| Crystal | Symmetry | Functional | Result |
|---|---|---|---|
| Sc₂ZrGaO | P4/mmm, No. 123 | r2SCAN | unit cell volume (5 atoms) 83.00 Å³; volume per atom 16.60 Å³ |
| Hf₂N₂S | P-3m1, No. 164 | r2SCAN | unit cell volume (5 atoms) 71.10 Å³; volume per atom 14.22 Å³ |
| In₃Al₃N₂Sb₄ | P3m1, No. 156 | HSE06 | unit cell volume (12 atoms) 300.3 Å³ |
| HfMoN₂ | P-6m2, No. 187 | PBEsol | unit cell volume (4 atoms) 42.90 Å³; volume per atom 10.72 Å³ |
| CoPtP₄ | P2₁/c, No. 14 | r2SCAN | unit cell volume 172.9 Å³; number of formula units Z 2 |
| Sr₄O₃ | Pm-3m, No. 221 | r2SCAN+rVV10 | unit cell volume 141.7 Å³; number of atoms in the cell 7 |
| Ti₄IrAu | P4/mmm, No. 123 | r2SCAN+D3(BJ)-ATM+SOC | unit cell volume 95.82 Å³; number of formula units Z 1 |
| Pt₃Cu₂ | P4/m, No. 83 | MEAM (force field) | unit cell volume (10 atoms) 139.2 Å³ |
| BeHgCd₂S₄ | R3m, No. 160 | B3LYP | unit cell volume (hexagonal axes) 569.8 Å³; number of atoms in the cell 24 |
| YNiAl2 | Cmcm | r2SCAN | unit cell volume (Z = 4) 283.5 Å³; volume per atom 17.72 Å³ |
| germanium monotelluride (GeTe) | R3m, No. 160 | vdW-DF-cx | unit cell volume (hexagonal axes, 12 atoms) 343.6 Å³; volume per atom 28.63 Å³ |
| PbGe₂ | P-6m2, No. 187 | PET-MAD-S 1.6 (machine-learned potential) | unit cell volume 349.9 Å³; number of atoms in the cell 12 |
| Cr(NH₃)₄ICl₂ | C2/m, No. 12 | r2SCAN+U+rVV10 | unit cell volume 462.0 Å³; number of formula units Z 2 |
| CuAu-ordered Ga₂PAs | - | PET-OMAD-S (machine-learned potential) | unit cell volume 85.48 Å³; number of formula units Z 1 |
| Ca₄H₆BrCl | C2/m, No. 12 | PBEsol | unit cell volume (24 atoms) 335.3 Å³ |
| W2GeSi3 | Aem2 | r2SCAN | unit cell volume 332.0 Å³; number of atoms in the cell 24 |